| formula | method | result |
|---|---|---|
| strained InP:Cd with N_Cd = 1×10¹³ cm⁻³ and ε = +0.58% | VASP (r2SCAN) | binding energy 42.3 meV; rms radius 2.41 nm; freeze-out temperature 49.2 K |
| Si with doping density N_P = 3.5 × 10¹⁴ cm⁻³ | effective-mass theory with HSE06 parameters and dopant level | binding energy 36.1 meV; rms radius 3.14 nm |